DFT results

Task: estimate the r2SCAN meta-GGA result for orthorhombic Ir$_2$NiGe$_6$ (#71).
Answer: unit cell volume 298.1 Å³, number of atoms in the cell 18 and volume per atom 16.56 Å³

Q: What does AM05 give for rhombohedral Pt$_3$Mg$_3$Ge (#166)?
A: The unit cell volume (hexagonal axes, 21 atoms) is 361.4 Å³.

Q: What does MACE-MPA-0 (machine-learned potential) give for monoclinic GaB$_5$Sb$_6$ (#8)?
A: The unit cell volume is 484.4 Å³, the number of formula units Z is 2 and the volume per atom is 20.19 Å³.

Q: What does r2SCAN meta-GGA give for monoclinic ScYNaKTe$_4$ (#10)?
A: The unit cell volume is 261.8 Å³, the number of atoms in the cell is 8 and the volume per atom is 32.72 Å³.

Q: What does PET-MAD-S 1.6 (machine-learned potential) give for tetragonal Hf$_2$Ba$_2$N$_3$H$_3$ (#115)?
A: The unit cell volume (Z = 1) is 149.5 Å³.

Q: What does MS0 give for tetragonal Pt$_2$YMg$_2$ (#139)?
A: The unit cell volume is 197.5 Å³, the number of atoms in the cell is 10 and the volume per atom is 19.75 Å³.

Q: What does r2SCAN meta-GGA give for orthorhombic Ga$_4$Au$_4$La$_3$ (#71)?
A: The unit cell volume (22 atoms) is 502.7 Å³ and the volume per atom is 22.85 Å³.

Task: estimate the SevenNet-0 (machine-learned potential) result for InAl3P2Sb2 (R3m).
Answer: unit cell volume (hexagonal axes) 644.1 Å³ and number of formula units Z 3

Q: What does DFT (PBEsol) give for ZrNiGe2 (P4/nmm)?
A: The unit cell volume (8 atoms) is 126.2 Å³.

Task: estimate the r2SCAN+D3(BJ) result for orthorhombic ReMo$_2$WS$_8$ (#25).
Answer: unit cell volume (12 atoms) 214.4 Å³ and volume per atom 17.87 Å³

Task: estimate the SOGGA result for orthorhombic InAgSc (#38).
Answer: unit cell volume 120.1 Å³, number of atoms in the cell 6 and volume per atom 20.02 Å³

Task: estimate the r2SCAN+rVV10 result for monoclinic Cu$_2$TeS$_3$ (#9).
Answer: unit cell volume (24 atoms) 474.0 Å³

Task: estimate the DFT (PBE) result for B2 BeCo.
Answer: unit cell volume (2 atoms) 17.42 Å³ and volume per atom 8.710 Å³

Task: estimate the r2SCAN meta-GGA result for LiVPtZn (F-43m).
Answer: unit cell volume (Z = 4) 213.6 Å³

Q: What does PET-MAD-S 1.6 (machine-learned potential) give for monoclinic CSi$_2$Ge$_2$ (#8)?
A: The unit cell volume (20 atoms) is 333.8 Å³.

Task: estimate the r2SCAN+rVV10 result for trigonal Ni$_5$Pd (#164).
Answer: unit cell volume 67.81 Å³ and number of formula units Z 1

Q: What does r2SCAN meta-GGA give for trigonal Al$_3$In$_3$SbP$_2$As$_3$ (#157)?
A: The unit cell volume is 307.6 Å³, the number of atoms in the cell is 12 and the volume per atom is 25.63 Å³.

Task: estimate the r2SCAN+rVV10 result for rhombohedral Bi$_6$In$_8$Ca (#148).
Answer: unit cell volume (hexagonal axes) 1446 Å³ and number of formula units Z 3

Task: estimate the r2SCAN meta-GGA result for rhombohedral Sc$_2$LiTe$_4$ (#166).
Answer: unit cell volume (hexagonal axes, 21 atoms) 600.4 Å³ and volume per atom 28.59 Å³

Task: estimate the HSE12s result for orthorhombic Pd$_4$Hf$_3$Si$_4$ (#71).
Answer: unit cell volume (Z = 2) 347.8 Å³

Q: What does DFT (PBEsol) give for Mo3Fe2 (P4/mmm)?
A: The unit cell volume is 135.5 Å³ and the number of formula units Z is 2.

Q: What does r2SCAN meta-GGA give for Pb2SeTe (R-3m)?
A: The unit cell volume (hexagonal axes) is 769.7 Å³ and the number of formula units Z is 6.

Q: What does r2SCAN+rVV10 give for C14H13N3O7 (P-1)?
A: The unit cell volume (74 atoms) is 680.1 Å³ and the volume per atom is 9.190 Å³.

Task: estimate the DFT (PBEsol) result for rhombohedral Li$_2$Na$_2$OSe (#166).
Answer: unit cell volume (hexagonal axes) 313.1 Å³, number of atoms in the cell 18 and volume per atom 17.39 Å³

Task: estimate the MACE-MPA-0 (machine-learned potential) result for cubic BaTeO$_4$ (#216).
Answer: unit cell volume (Z = 4) 522.5 Å³ and volume per atom 21.77 Å³

Q: What does DFT (PBEsol) give for monoclinic Sn$_2$In$_3$PdAg$_2$Cu$_4$ (#6)?
A: The unit cell volume (24 atoms) is 456.8 Å³ and the volume per atom is 19.03 Å³.

Q: What does HISS give for orthorhombic Ni$_2$KTeSe (#63)?
A: The unit cell volume is 438.0 Å³, the number of atoms in the cell is 20 and the volume per atom is 21.90 Å³.

Q: What does r2SCAN+rVV10 give for monoclinic HfZn$_3$PN$_5$ (#14)?
A: The unit cell volume (Z = 4) is 448.8 Å³.

Q: What does r2SCAN meta-GGA give for AuNbS3 (Cmcm)?
A: The unit cell volume is 373.6 Å³ and the number of atoms in the cell is 20.

Task: estimate the r2SCAN+U result for CaNi2(BO3)2 (Pnnm).
Answer: unit cell volume (Z = 2) 217.4 Å³ and volume per atom 9.880 Å³

Q: What does r2SCAN+D3(BJ) give for monoclinic AlAsSe (#11)?
A: The unit cell volume (6 atoms) is 158.2 Å³ and the volume per atom is 26.38 Å³.

Task: estimate the r2SCAN+U result for trigonal FeMnY$_2$O$_6$ (#157).
Answer: unit cell volume (30 atoms) 374.4 Å³